Computed values

As₂Rb₂S₆Zr (space group P3̄, trigonal) by r²SCAN+rVV10 => magnitude of the Zr quadrupole coupling constant 3.37 MHz, highest pure quadrupole resonance frequency of zirconium 1.01 MHz, main component Vzz of the EFG tensor at As -18.2 ×10²¹ V/m², ηQ(As) 0.00, magnitude of the As quadrupole coupling constant 137 MHz, highest pure quadrupole resonance frequency of arsenic 68.4 MHz
LiRbS₂Zn (space group I4̄m2, tetragonal) by DFT-r2SCAN => magnitude of the Li quadrupole coupling constant 0.033 MHz, highest pure quadrupole resonance frequency of lithium 0.017 MHz, main component Vzz of the EFG tensor at Zn 2.05 ×10²¹ V/m², ηQ(Zn) 0.00, magnitude of the Zn quadrupole coupling constant 6.05 MHz, highest pure quadrupole resonance frequency of zinc 1.81 MHz